Ag3O12Ru4Sr (C2/m, #12) by r2SCAN → cell volume (Z = 2) 546.0 Å³
V4CoAg (P4/mmm) by HSE06 → volume of the conventional unit cell 79.17 Å³, number of atoms in the cell 6
Cd2LaNaP4Zn2 (Pm, #6) by PBEsol → unit cell volume 208.4 Å³, number of formula units Z 1, volume per atom 20.84 Å³
Pt2RhZn (I-4m2, #119) by HSE06 → cell volume V (Z = 2) 115.1 Å³